Calculated properties

formula	space group	system	functional	Ir isomer shift relative to Ir metal [mm/s]
IrCaNa2Cl8	P2/m, #10	iridium-193 Mössbauer spectra	r2SCAN+rVV10	-1.19
ZnIr2Zr3	Pmma, #51	iridium-193 Mössbauer spectra	r2SCAN	1.43